First-principles data

| Formula | Symmetry | Functional | Lattice parameter a [Å] | b [Å] | Lattice constant c [Å] | Crystallographic density Dx [g/cc] | ⟨dNN⟩ [Å] | experimental value |
|---|---|---|---|---|---|---|---|---|
| germanium oxide | Pbca | r2SCAN meta-GGA | 4.993 | 8.802 | 5.300 | 5.967 | 1.874 | GeO2 (α): density 6.239 g/cm³ |